Simulation summary

- antifluorite ReK2Cl6: HSE12 (remark: not the ground state) maximum site-projected spin moment 2.683 μB, median ħω of optical transitions 11.13 eV; vs experimental value: ordered moment 2.6 μB (for Re, neutron diffraction)